amorphous calcium aluminum silicon oxide (Ca₀.₄Al₀.₃₇Si₀.₂₃O₁.₄₁₅); r²SCAN+rVV10 (remark: a learned potential made the glass; this method failed its lab check; its conductivities tend to be low); Allen-Feldman thermal conductivity (100 K) 0.487 W/(m K); Allen-Feldman thermal conductivity (150 K) 0.676 W/(m K); Allen-Feldman thermal conductivity (200 K) 0.800 W/(m K); Allen-Feldman thermal conductivity (250 K) 0.884 W/(m K); Allen-Feldman thermal conductivity (400 K) 1.02 W/(m K); Allen-Feldman thermal conductivity (500 K) 1.06 W/(m K)
CoPt3Al12 (P4/mmm), -1.5% biaxial strain in the (001) plane; HSE06; density of states within about 0.4 eV of the Fermi level 0.300 states/eV per atom
OsCs₂Cl₅F (I4mm); r²SCAN+rVV10; hole mass (in the ab plane) 2.1 m_e
La3Sb2Te3 (P63/mcm), face: (0 0 1); PBEsol; mean surface energy of the equilibrium shape 0.47 J/m²; share of the equilibrium shape on its main form of face 61 %; flatness of the equilibrium shape 1; elongation of the equilibrium shape 1.24; sphericity of the equilibrium shape 0.89; formation energy of a 5 nm particle -1.159 eV per atom
OsTa₂B₂ (P4/mnc); r2SCAN; unscreened plasma energy of free electrons 3.24 eV; least unscreened plasma energy over polarisations 3.18 eV; sunlight absorbed by an opaque piece 44 %; daylight through a 10 nm film 21 %; width of hyperbolic range 0.00 eV; mean interband ε2 from 800 to 2500 nm 42
OsOBrCl (Imm2); r²SCAN+rVV10; calculated layer band gap 0.74 eV; calculated layer least direct gap 0.75 eV
NbRh (Pmma), (100) surface, ending in NbRh over NbRh; r2SCAN; tensile surface stress averaged over directions 3.4 N/m
Zn₃Pd₂Nb (P4/mmm); r2SCAN; volume 14.6 Å³ per atom
Mg2OSe (Pmmn), Mg vacancy, site 2a at 0.25 0.25 0.17, in the growth that favours it most; r²SCAN with HSE06 band edges (remark: further charges may be stable); formation energy with Fermi level in mid gap -0.06 eV
AgTmSe₂ (P2₁2₁2₁), substitutional As impurity at the Se site, 4a site, fractional coordinates 0.23, 0.58, 0.73, growth limit where the defect forms most readily; r²SCAN with HSE06 band edges; formation energy with Fermi level at valence band top (charge -1) 2.22 eV
Cu3Au-type Ni₃Mn, +2% uniaxial strain parallel to [110]; HSE06; net magnetic moment 1.47 μB per atom [lab value: unstrained Ni3Mn (Cu3Au type, Pm-3m): saturation moment per atom 1.1 μB (0 K, ordered state)]
Ge, In substitutional paired with a B substitutional; HSE06; binding energy (positive if they attract) (Fermi level at the valence band's top) -0.15 eV; binding energy (positive if they attract) (Fermi level at mid-gap) -0.15 eV; binding energy (positive if they attract) (Fermi level at the conduction band's bottom) -0.15 eV; binding energy (positive if they attract) (between neutral defects) -0.15 eV
MnCdKCl₅ (C2/c); r²SCAN+U+rVV10; electron density of states mass 0.57 m_e; effective density of conduction states at 300 K 1.1e+19 per cm³; distance to the next conduction band of its spin 0.49 eV; hole mass 4.2 m_e; hole density of states mass 4.6 m_e; effective density of valence states at 300 K 2.5e+20 per cm³
fergusonite LaNbO4 (C2/c), F on O's site, site 8f at 0.15 0.29 0.66; r²SCAN with HSE06 band edges; zero phonon line (hole capture at charge 0) 4.18 eV; relaxation energy (hole capture at charge 0) 0.96 eV; mean phonon energy (hole capture at charge 0) 72 meV; lower bound on the Huang Rhys factor (hole capture at charge 0) 13.3; emission peak if radiative (hole capture at charge 0) 3.22 eV
RbCe2Se3 (P63/mmc); r²SCAN+rVV10; states at the Fermi level per eV per atom of its element (Ce 5d) 0.60; states at the Fermi level per eV per atom of its element (Ce 4f) 0.47; states at the Fermi level per eV per atom of its element (Se 4p) 0.043
Ir₄Mg₂SrSi₄ (I4̄2m); r2SCAN; states at Fermi level with spin-orbit coupling 0.41 per eV per atom